DFT results

DFT-HSE06 run on MgZnSeS [P3m1] finished: unit cell volume = 92.04 Å³, number of atoms in the cell = 4
DFT-r2SCAN run on Au₂CCr₂ [No. 164] finished: unit cell volume = 68.65 Å³, number of atoms in the cell = 5
DFT-PBEsol run on MgSiSr [No. 62] finished: unit cell volume = 296.1 Å³, number of atoms in the cell = 12
optB86b-vdW run on As₂S₂Te [No. 9] finished: unit cell volume = 551.0 Å³, number of formula units Z = 4
DFT-PBEsol run on Au₂TiZn [No. 123] finished: unit cell volume (4 atoms) = 63.65 Å³
r²SCAN+rVV10 run on BiNaS₂ [No. 129] finished: unit cell volume (8 atoms) = 191.0 Å³
PET-OMAD-S (machine-learned potential) run on Ga₂InLu₂N₅ [No. 107] finished: unit cell volume (20 atoms) = 231.3 Å³
MACE-MPA-0 (machine-learned potential) run on MnPtO3 [R-3] finished: unit cell volume (hexagonal axes) = 355.7 Å³, number of formula units Z = 6, volume per atom = 11.86 Å³
r²SCAN+rVV10 run on C16H13ClOS [Cc] finished: unit cell volume (128 atoms) = 1304 Å³, volume per atom = 10.19 Å³
r²SCAN+rVV10 run on As₂₃Se₂₄TcTe₂₄ [No. 1] finished: unit cell volume (Z = 1) = 2058 Å³, volume per atom = 28.58 Å³
DFT-r2SCAN run on O₆Pb₂TaZr [No. 123] finished: unit cell volume = 139.2 Å³, number of formula units Z = 1
DFT-r2SCAN run on BaSrY2S5 [Pnnm] finished: unit cell volume (36 atoms) = 952.6 Å³
DFT-PBEsol run on CuMnPt [No. 156] (remark: not the ground state) finished: unit cell volume = 40.17 Å³, number of formula units Z = 1
DFT (LDA) run on Ag3Ni3Sn2 [P-4m2] finished: unit cell volume = 118.3 Å³, number of formula units Z = 1
r²SCAN+rVV10 run on CdAl2SnSb4 [I-4] finished: unit cell volume = 505.1 Å³, number of formula units Z = 2, volume per atom = 31.57 Å³
PET-OMat-S (machine-learned potential) run on scheelite-type YVO4 [I41/a] finished: unit cell volume (24 atoms) = 292.3 Å³
MACE-MPA-0 (machine-learned potential) run on rock-salt InP finished: unit cell volume (Z = 4) = 168.8 Å³
HSE06+D3(BJ) run on C₁₀H₂F₄O₂S [No. 2] finished: unit cell volume = 460.0 Å³, number of atoms in the cell = 38
DFT-r2SCAN run on AcAl₉Co₂ [No. 191] finished: unit cell volume (12 atoms) = 208.3 Å³
DFT-PBEsol run on AsBeNa [No. 194] finished: unit cell volume (6 atoms) = 111.1 Å³, volume per atom = 18.51 Å³
rev-vdW-DF2 run on Te₃Ti [No. 11] finished: unit cell volume = 215.2 Å³, number of atoms in the cell = 8
DFT-PBEsol run on Ta₃W₂ [No. 139] finished: unit cell volume = 167.4 Å³, number of formula units Z = 2, volume per atom = 16.74 Å³
DFT-HSE06 run on InSb-IV [Cmcm] finished: unit cell volume (24 atoms) = 674.5 Å³, volume per atom = 28.11 Å³
DFT-r2SCAN run on LiMn3AsTe3 [R3m] finished: unit cell volume (hexagonal axes) = 691.4 Å³, number of atoms in the cell = 24
r²SCAN+D3(BJ) run on F₂OTe [No. 29] finished: unit cell volume = 257.7 Å³, number of atoms in the cell = 16, volume per atom = 16.11 Å³
DFT-PBE run on ordered Ta₀.₂₅Nb₀.₇₅Bi [No. 25] finished: unit cell volume = 186.2 Å³, number of atoms in the cell = 8
DFT-r2SCAN run on Mg₂Pd₃Zr [No. 164] finished: unit cell volume (12 atoms) = 202.6 Å³
DFT-r2SCAN run on CaSc35Sb18P18 [P3m1] finished: unit cell volume = 1595 Å³, number of atoms in the cell = 72
DFT-r2SCAN run on Sr2Au5Ga3 [P-4m2] finished: unit cell volume (10 atoms) = 217.4 Å³, volume per atom = 21.74 Å³
DFT-r2SCAN run on As₃GaIn₅PSb₂ [No. 1] finished: unit cell volume (Z = 1) = 348.6 Å³
DFT-HSE06 run on Ge₃PdSr [No. 42] finished: unit cell volume (20 atoms) = 412.6 Å³
DFT-r2SCAN run on Eu2TcH6 [Fm-3m] finished: unit cell volume = 405.4 Å³, number of formula units Z = 4